Simulation summary

lithium scandium titanium oxide (LiScTi2O6) in R3 by r2SCAN → electron effective mass m* 1.66 m_e
CdAs2O6 in P-31m by r2SCAN, without spin-orbit coupling, over all directions → electron effective mass m* 0.29 m_e
lithium silver gallium selenide (LiAgGa2Se4) in I-4 by PBEsol → electron effective mass m* 0.14 m_e
rubidium potassium iron chloride (RbKFe2Cl8) in C2/m by r2SCAN+U+rVV10 → electron effective mass m* 46.00 m_e
PbBiAsO5 in P-1 by LMBJ → electron effective mass m* 0.78 m_e
C12H8AgN5O3 in C2, at 4.5 GPa by HSE06+D3(BJ) → electron effective mass m* 1.74 m_e
SnGeTe2 in Pnma by r2SCAN+rVV10 → electron effective mass m* 0.37 m_e
C14H10ClNO2 in Cc by r2SCAN+rVV10 → electron effective mass m* 16.00 m_e